Calculated properties

compound	space group	functional	theoretical Eg^dir [eV]
La3AgIn2Se8	Pmc21	hybrid DFT (HSE06)	1.47
IrLiKCl6	P-31c	hybrid DFT (HSE06)	1.28